compound; space group; theory; remark; B/G; P-wave velocity VP [km s⁻¹]; speed of sound (transverse waves) [km s⁻¹]; Debye velocity [km s⁻¹]; TD [K]; minimal lattice thermal conductivity (k_min) [W/(m K)]
tetragonal RbInS2; I4/mcm, tetragonal; r²SCAN+rVV10; -; 1.67; 3.57; 2.06; 2.29; 228; 0.48
La2Au2As3; C2/m; DFT (r2SCAN); metallic, and in good metals electrons carry most of the heat; 2.10; 3.75; 2.02; 2.26; 232; 0.52
triclinic C22H28N2O4; P-1, triclinic; r²SCAN+rVV10; -; 2.18; 4.05; 2.16; 2.41; 353; 1.1
tetragonal CaAu2Ga2; I4/mmm, tetragonal; DFT (r2SCAN); metallic, and in good metals electrons carry most of the heat; 4.77; 3.34; 1.35; 1.53; 166; 0.45
orthorhombic Sr2MgAs2; Cmc21, orthorhombic; r²SCAN+rVV10; -; 1.56; 4.48; 2.64; 2.92; 285; 0.58
tetragonal CoNi9Rh2; P4/mmm, tetragonal; DFT (r2SCAN); metallic, and in good metals electrons carry most of the heat; 2.16; 6.05; 3.24; 3.61; 480; 1.4
orthorhombic MgMn3Pd4; Fmmm, orthorhombic; DFT (r2SCAN); metallic, and in good metals electrons carry most of the heat; 2.15; 5.00; 2.68; 3.00; 362; 0.95
triclinic Ga7AlO12; P-1, triclinic; DFT (r2SCAN); -; 2.21; 7.23; 3.84; 4.29; 586; 1.7